DFT results

strontium ruthenium phosphide SrRu$_{2}$P$_{2}$ [Fmmm, orthorhombic] / PBEsol+DMFT / largest lasting moment of a d shell in the paramagnet: 0.049 μB / largest instantaneous moment of a d shell: 1.426 μB / mass enhancement of the quasiparticles: 1.082
intermetallic NiSn$_{3}$ [P6$_{3}$/m, hexagonal] / PBEsol+DMFT / largest lasting moment of a d shell in the paramagnet: 0.026 μB / largest instantaneous moment of a d shell: 0.956 μB / mass enhancement of the quasiparticles: 1.094
intermetallic Rh$_{4}$Co [R-3m, rhombohedral] / PBEsol+DMFT / largest lasting moment of a d shell in the paramagnet: 1.033 μB / largest instantaneous moment of a d shell: 1.766 μB / mass enhancement of the quasiparticles: 1.730
MnZnCl2 [C2/m], on the lattice of MnHgCl2 / PBEsol+DMFT / largest lasting moment of a d shell in the paramagnet: 4.857 μB / largest instantaneous moment of a d shell: 4.871 μB
BaTiN₂ [I4̄2d, tetragonal], at 20 GPa / PBEsol+DMFT / largest lasting moment of a d shell in the paramagnet: 0.039 μB / largest instantaneous moment of a d shell: 1.388 μB
V2S [P4/nmm] / PBEsol+DMFT / largest lasting moment of a d shell in the paramagnet: 0.207 μB / largest instantaneous moment of a d shell: 1.861 μB / mass enhancement of the quasiparticles: 1.283
TiWN2 [Pmm2] / PBEsol+DMFT / largest lasting moment of a d shell in the paramagnet: 0.025 μB / largest instantaneous moment of a d shell: 1.434 μB / mass enhancement of the quasiparticles: 1.065
rubidium manganese selenide RbMnSe$_{2}$ [I-4m2, tetragonal] / PBEsol+DMFT / largest lasting moment of a d shell in the paramagnet: 3.937 μB / largest instantaneous moment of a d shell: 4.077 μB